According to r2SCAN, Ni4PdPt [Pmmm] has a shear modulus G of 82.4 GPa, a modulus of elasticity of 219 GPa, a negative ratio of transverse to axial strain of 0.33, a theoretical density of 12.1 g/cm3, a bulk modulus of elasticity of 210 GPa and a universal elastic anisotropy index of 0.81. According to r2SCAN+rVV10, AgScZrSe4 [Imma, no. 74] (absolute temperature 300 K) has an a-axis lattice thermal conductivity of 2.0 W/mK, a b-axis lattice thermal conductivity of 1.9 W/mK and a phonon thermal conductivity parallel to c of 1.7 W/mK. At the mBEEF level, SrRhZn [P-6m2] shows an atomic volume of 23.5 Å3/atom. According to r2SCAN+U+rVV10, Mn4SiO4(TeO3)Cl2 [P21/m, no. 11] has a Pugh's ductility index (B/G) of 3.34, a longitudinal sound velocity v_L of 4.75 km/s, a transverse speed of sound of 2.20 km/s, a v_m of 2.48 km/s, a Debye temperature of 301 K and a minimal lattice thermal conductivity (k_min) of 0.85 W/mK. At the HSE06 level, the (010) facet of NiCrO4 [Cmcm, no. 63] (terminated by 2 O over Cr, from the bulk band edges) shows a surface ionization energy of 9.43 eV. According to r2SCAN, Sr3Lu4O9 [R32, no. 155] has a calculated VBM–CBM gap of 3.52 eV. At the r2SCAN level, V6CoRh5 [Immm, no. 71] shows a V 3d partial density of states at the Fermi level per eV per V atom of 1.25, a Co 3d partial density of states at the Fermi level per eV per Co atom of 0.56 and a Rh 4d partial density of states at the Fermi level per eV per Rh atom of 0.41. According to HSE06, VPd7 [I4/mmm, no. 139] (uniaxially strained by +2% along [110], zero transverse strain) has a calculated VBM–CBM gap of 0.00 eV. According to r2SCAN, Zn2GeO4 [P4122] has a mean vibrational wavenumber of the Zn sublattice of 188 cm⁻¹, a mean vibrational wavenumber of the Ge sublattice of 281 cm⁻¹ and a mean vibrational wavenumber of the O sublattice of 479 cm⁻¹. At the r2SCAN level, KSr2IrH8 [P-3m1, no. 164] shows an energy above the convex hull of 79 meV/atom, an atomisation energy per atom of 3.09 eV per atom, a theoretical density of 4.31 g/cm3 and an energy of formation including the spin-orbit interaction of -0.566 eV per atom. According to PBEsol, neutral Ge_Si (site 1 of 3) in ordered Sn0.5Ge0.25Si0.25 [Cm, no. 8] (supercell of 24 atoms) has an average outward displacement of the defect's nearest neighbors of 0.035 Å and a largest atomic shift in the host crystal of 0.045 Å. At the r2SCAN level, MgCoGe [P4/nmm] (+1.5% biaxial strain in the (001) plane) shows an atomic volume of 15.4 Å3/atom. At the r2SCAN+U level, SrGaWO5 [C2/c, no. 15] shows a principal component of the electric field gradient at the strontium site of 10.6 ×10²¹ V/m², a quadrupole asymmetry parameter for strontium of 0.06, a magnitude of e²qQ/h at the Sr site of 78.2 MHz, a highest Sr NQR frequency of 13.0 MHz, a principal component of the electric field gradient at the gallium site of 3.85 ×10²¹ V/m² and a quadrupole asymmetry parameter for gallium of 0.39. At the r2SCAN level, Ru3RhAl4 [Pmmm] shows a theoretical density of 8.063 g/cm3, a ⟨d_NN⟩ of 2.569 Å, a cell length a of 2.974 Å, a b-axis lattice constant of 4.217 Å, a cell length c of 8.440 Å and a Rh-site bond length averaged over the 14 nearest neighbours of 2.754 Å. According to r2SCAN, CaNiAl5 [P4/mmm, no. 123] has a plasma energy of 5.14 eV, a √⟨v_F²⟩ of 8.07 ×10⁵ m/s, an interconnect figure of merit ρλ of 16.0 ×10⁻¹⁶ Ω m², a minimum plasma frequency of 3.78 eV, a largest principal value of ω_p of 5.70 eV and a ρ_0λ along the best axis of 13.5 ×10⁻¹⁶ Ω m². At the r2SCAN level, Fe7B3 [P63mc, no. 186] shows a ⟨q_Bader⟩(Fe) of 0.34 e and a ⟨q_Bader⟩(B) of -0.78 e.